[r²SCAN] ScNi4Ga2 (Fmmm): ρλ product along the least favorable axis = 13.1 ×10⁻¹⁶ Ω m²
[r²SCAN] (011̄) Ag1 F6 Pd1 surface (P1̄, No. 2), terminated by F over F and F: F surface-atom displacement along the outward normal, referenced to the slab center = 0.10 Å
[r2SCAN+rVV10] ordered MgTe₀.₇₅Se₀.₂₅ (R3m, No. 160): shortest Mg–Se distance = 2.57 Å, shortest Mg–Te distance = 2.76 Å
[r2SCAN + spin-orbit coupling] olivine-type calcium orthogermanate, hole carriers (remark: The holes are so heavy that they may hop rather than move in bands, which the calculation assumes): maximum power factor divided by relaxation time at 300 K = 9.1 ×10¹⁰ W/(m K² s), maximum power factor divided by relaxation time at 600 K = 12 ×10¹⁰ W/(m K² s), maximum power factor divided by relaxation time at 900 K = 12 ×10¹⁰ W/(m K² s)